Simulation summary

With r²SCAN, we obtain for Li2Si2O5 (C2221) a unit-cell volume (36 atoms) of 454.7 Å³ and a volume per atom of 12.63 Å³.
Calculations on TaHf2C (C222_1) with r²SCAN yield a unit-cell volume (16 atoms) of 273.4 Å³.
Calculations on FeMo2Ta3 (P4/mmm) with EAM (force field) yield a unit-cell volume of 95.15 Å³ and a number of atoms in the cell of 6.
Calculations on SnU3Rb2S8 (R3m) with r²SCAN+rVV10 yield a unit-cell volume (hexagonal axes) of 1354 Å³, a number of atoms in the cell of 42 and a volume per atom of 32.25 Å³.
With r²SCAN, we obtain for Co2Pr2Si2Cl (P-4m2) a unit-cell volume (7 atoms) of 144.8 Å³.
With r²SCAN+D3(BJ)-ATM, we obtain for Ba4N2HBr (R-3m) a unit-cell volume (hexagonal axes, 24 atoms) of 630.5 Å³ and a volume per atom of 26.27 Å³.
Calculations on MoBa3O6 (R-3) with r²SCAN yield a unit-cell volume (hexagonal axes) of 1103 Å³, a number of atoms in the cell of 60 and a volume per atom of 18.39 Å³.
With r²SCAN, we obtain for In2NiSr2 (C2/m) a unit-cell volume of 573.2 Å³ and a number of formula units Z of 4.
With r²SCAN, we obtain for Au2Ti (I4/mmm) a unit-cell volume (6 atoms) of 101.4 Å³.
Calculations on gamma'-MoBi2O6 with PBE0 yield a unit-cell volume of 2222 Å³, a number of formula units Z of 16 and a volume per atom of 15.43 Å³.
Calculations on alpha-tin(II) oxide with PBE+D3(BJ) yield a unit-cell volume (4 atoms) of 69.90 Å³ and a volume per atom of 17.48 Å³.
Calculations on InScZnSe4 (Imma) with r²SCAN+rVV10 yield a unit-cell volume of 674.2 Å³ and a number of formula units Z of 4.
Calculations on SiGe2Sb4 (P2_1/m) with r²SCAN yield a unit-cell volume of 464.2 Å³ and a number of atoms in the cell of 14.
With WC, we obtain for Ba2ZrTiO6 (Fm-3m) a unit-cell volume of 543.7 Å³, a number of atoms in the cell of 40 and a volume per atom of 13.59 Å³.
Calculations on Au2CuAg5 (I4/mmm) with MACE-MPA-0 (machine-learned potential) yield a unit-cell volume of 277.2 Å³, a number of formula units Z of 2 and a volume per atom of 17.32 Å³.
Calculations on TiPtHg (P4/nmm) with PBEsol yield a unit-cell volume (Z = 2) of 103.6 Å³.
Calculations on IrZrYO6 (Cc) with r²SCAN yield a unit-cell volume (144 atoms) of 1725 Å³ and a volume per atom of 11.98 Å³.
Calculations on antiperovskite IrMn3N with r²SCAN yield a unit-cell volume of 60.70 Å³, a number of formula units Z of 1 and a volume per atom of 12.14 Å³.
Calculations on L21 InZrAu2 with r²SCAN yield a unit-cell volume (Z = 4) of 310.2 Å³.
Calculations on Ti3GeO8 (Pmmm) with BEEF-vdW yield a unit-cell volume of 126.6 Å³ and a number of formula units Z of 1.
Calculations on Ga4Sb3As (P-43m) with PBE yield a unit-cell volume of 227.0 Å³, a number of atoms in the cell of 8 and a volume per atom of 28.38 Å³.
With r²SCAN, we obtain for MoZnN2 (P6_3mc) a unit-cell volume of 83.76 Å³ and a number of atoms in the cell of 8.
With r²SCAN+rVV10, we obtain for wurtzite indium monophosphide (P6_3mc) a unit-cell volume (Z = 2) of 101.9 Å³.
With LDA, we obtain for Pb2Sn2Se3Te (P4/mmm) a unit-cell volume of 222.1 Å³, a number of atoms in the cell of 8 and a volume per atom of 27.76 Å³.
With PBE, we obtain for Ta6CAsN4 (Pm) a unit-cell volume (Z = 1) of 155.8 Å³.
With MEAM (force field), we obtain for omega-phase titanium a unit-cell volume (3 atoms) of 53.25 Å³ and a volume per atom of 17.75 Å³.
Calculations on CuSr2O2F2 (I4/mmm) with optB86b-vdW+U yield a unit-cell volume (14 atoms) of 197.7 Å³.
Calculations on AlRu2Ta (P4/mmm) with PBE yield a unit-cell volume of 59.21 Å³, a number of atoms in the cell of 4 and a volume per atom of 14.80 Å³.
Calculations on Sn15Cd7MoMg8BAs32 (P1) with r²SCAN+rVV10 yield a unit-cell volume (Z = 1) of 1724 Å³.
Calculations on TaSr2NO3 (Cmcm) with r²SCAN+rVV10 yield a unit-cell volume (28 atoms) of 409.4 Å³.
Calculations on AgAuSr2 (P4/mmm) with LDA yield a unit-cell volume of 104.5 Å³, a number of atoms in the cell of 4 and a volume per atom of 26.12 Å³.
Calculations on calcium metaborate (CaB2O4) (I-4) with r²SCAN yield a unit-cell volume (Z = 2) of 132.0 Å³.